Computed values

DFT-r2SCAN run on orthorhombic Ge2TaVZr2 in Immm finished: cell volume V = 212.3 Å³, number of atoms in the cell = 12, volume per atom = 17.69 Å³
DFT (LDA) run on trigonal F6In2Zr in P-3m1 finished: cell volume V = 145.9 Å³, number of atoms in the cell = 9, volume per atom = 16.21 Å³
PET-MAD-S 1.6 (machine-learned potential) run on α-hafnium metal finished: cell volume V (2 atoms) = 45.02 Å³
DFT-r2SCAN run on Ni7B3 in P63mc finished: cell volume V = 178.8 Å³, number of atoms in the cell = 20
DFT-r2SCAN run on monoclinic Al3Zn2 in C2/m finished: cell volume V = 313.6 Å³, number of atoms in the cell = 20, volume per atom = 15.68 Å³
DFT-PBEsol run on tetragonal BrCs2I5Si in I4mm finished: cell volume V = 707.6 Å³, number of atoms in the cell = 18
r2SCAN+rVV10 run on ZnGaSe2 in Pm finished: cell volume V (8 atoms) = 199.5 Å³, volume per atom = 24.94 Å³
r2SCAN+rVV10 run on cubic Al2NY6 in Fm-3m finished: cell volume V (36 atoms) = 876.6 Å³
MACE-MPA-0 (machine-learned potential) run on NiAs2 in Fm-3m finished: cell volume V = 205.5 Å³, number of atoms in the cell = 12, volume per atom = 17.12 Å³
DFT-PBEsol run on trigonal CdHgSTe in P3m1 finished: cell volume V = 118.8 Å³, number of formula units Z = 1
DFT (LDA) run on orthorhombic Al2As3Ga2N in Pmm2 finished: cell volume V = 150.2 Å³, number of formula units Z = 1
DFT-r2SCAN run on cubic F3Mg3N in Pm-3m finished: cell volume V (Z = 1) = 74.41 Å³